Calculated properties

| Crystal | Space group | Theory | Result |
|---|---|---|---|
| Ti2ZnAl | I4/mmm | r²SCAN | volume of the unit cell 124.6 Å³; number of atoms in the cell 8; volume per atom 15.57 Å³ |
| SbAsTe3 | R3m | r²SCAN+rVV10 | unit cell volume (hexagonal axes, Z = 3) 457.5 Å³ |